formula; space group; system; functional; remark; result
amorphous Al2O3; -; interstitial Au atom, site average; HSE06; "this method failed its lab check; a learned potential made the glass"; "acceptor ionization energy (0/1-) 3.12 eV; (0/1-) thermodynamic transition level below the conduction band edge 2.34 eV; (3+/1+) thermodynamic transition level above the valence band edge 0.89 eV; (3+/1+) thermodynamic transition level below the conduction band edge 4.58 eV; (1+/1-) thermodynamic transition level above the valence band edge 3.36 eV; (1+/1-) thermodynamic transition level below the conduction band edge 2.11 eV"
La2Ni4Al3Si; P-4m2; -; PET-OMat-S (machine-learned potential); -; lowest optical phonon frequency at Γ (imaginary shown as negative) 47.20 cm-1